DFT results

r2SCAN meta-GGA predicts that cubic Cr4SnS8 [F-43m, no. 216] has a net magnetic moment of 0.00 μB/formula unit.

r2SCAN meta-GGA predicts that triclinic Cs3RbTlAl3S8 [P-1, no. 2] has a net magnetic moment of 0.00 μB/formula unit.

r2SCAN+rVV10 predicts that Al7Sb3Te7 [R3] has a net magnetic moment of 0.00 μB/formula unit.

r2SCAN+rVV10 gives chair graphane (CH) a net magnetic moment of 0.00 μB/formula unit.

r2SCAN meta-GGA predicts that Rb3In3RhO8 [R-3m] has a net magnetic moment of 1.00 μB/formula unit.

r2SCAN meta-GGA gives NaCoMnO4 [Pmmn] a net magnetic moment of 0.00 μB/formula unit.

DFT (PBE) predicts that CrPI [P-6m2] (remark: another spin order may be lower) has a net magnetic moment of 2.53 μB/formula unit.

r2SCAN meta-GGA predicts that orthorhombic Ba2Y2S5 [Pbam, no. 55] has a net magnetic moment of 0.00 μB/formula unit.

DFT-LDA gives tetragonal HfCrAl6 [P4/mmm, no. 123] (remark: other calculations of this phase find no net moment) a net magnetic moment of 1.27 μB/formula unit.

r2SCAN+rVV10 gives orthorhombic Fr5InTe4 [I222, no. 23] a net magnetic moment of 0.00 μB/formula unit.

vdW-DF3-opt2 predicts that B2 ScIr [Pm-3m, no. 221] has a net magnetic moment of 0.00 μB/formula unit.

DFT (PBE) gives tetragonal SrMnSbF [P4/nmm, no. 129] a net magnetic moment of 0.00 μB/formula unit.